First-principles data

Formula  Symmetry  Method  Result  experiment
RbAg2TeCl8  P-1  r2SCAN+rVV10  energy above the convex hull 80 meV/atom; cohesive energy (E_coh) 2.62 eV per atom; theoretical density 3.68 g/cm^3; ΔEf with SOC -0.936 eV per atom  -
MnIn2Se2S2  C2  r2SCAN+rVV10  energy above the convex hull 37 meV/atom; cohesive energy (E_coh) 3.69 eV per atom; theoretical density 4.61 g/cm^3  -
LiVRhGa  F-43m  DFT (r2SCAN)  energy above the convex hull 13 meV/atom; cohesive energy (E_coh) 4.12 eV per atom; theoretical density 7.37 g/cm^3  -
Na5OsO4N  Cmcm  DFT (r2SCAN)  energy above the convex hull 0.0 meV/atom; cohesive energy (E_coh) 4.00 eV per atom; theoretical density 4.25 g/cm^3; ΔEf with SOC -1.305 eV per atom  -
YBiO4  C2/c  DFT (r2SCAN)  energy above the convex hull 0.0 meV/atom; cohesive energy (E_coh) 5.16 eV per atom; theoretical density 7.59 g/cm^3; ΔEf with SOC -2.129 eV per atom  -
ordered In0.8Ga0.2Br  I4/m  r2SCAN+rVV10  energy above the convex hull 100 meV/atom; cohesive energy (E_coh) 2.73 eV per atom; theoretical density 4.58 g/cm^3  -
YbY2S4  I-42d  DFT (r2SCAN)  energy above the convex hull 34 meV/atom; cohesive energy (E_coh) 5.54 eV per atom; theoretical density 5.48 g/cm^3; ΔEf with SOC -2.383 eV per atom  -
CsMnMoCl6  P312  r2SCAN+U+rVV10  energy above the convex hull 30 meV/atom; theoretical density 2.92 g/cm^3  -
Na2PdO3  C2/m  DFT (r2SCAN)  energy above the convex hull 0.0 meV/atom; cohesive energy (E_coh) 3.71 eV per atom; theoretical density 5.04 g/cm^3  Na2PdO3 (hexagonal, α-NaFeO2 type, R-3m): density 4.92 g/cm³ (X-ray density, X-ray diffraction)
clinopyroxene MgGeO3  C2/c  DFT (r2SCAN)  energy above the convex hull 0.0 meV/atom; cohesive energy (E_coh) 5.17 eV per atom; theoretical density 4.43 g/cm^3  MgGeO3 (ilmenite, R-3): density 4.97 g/cm³
BaScPuO6  P-31c  r2SCAN+U  energy above the convex hull 76 meV/atom; theoretical density 5.80 g/cm^3  -
Rb3YF6  Fm-3m  DFT (r2SCAN)  energy above the convex hull 66 meV/atom; cohesive energy (E_coh) 4.67 eV per atom; theoretical density 3.49 g/cm^3  -